Compound & Symmetry & Method & Interband threshold energy E$_{ib}$ [eV] & Solar absorptance of an opaque sample [%] & Luminous transmittance of a 10 nm thick film [%] & Spectral width of the indefinite-permittivity range [eV] & ⟨ε$_{2}$^inter⟩ (800–2500 nm) \\
\hline
Au$_{2}$S (digold sulfide) & P4/nmm & r2SCAN+rVV10 & 0.63 & 66 & 50 & 0.00 & 4.3 \\